First-principles data

1. Cl6Hg3PuSe2 (C2/m, #12): HSE calculated energy gap 2.09 eV
2. As4CaRh6 (P-6m2, #187): r²SCAN Drude plasma frequency in the a direction 3.1 eV, ωp (E ∥ c) 3.0 eV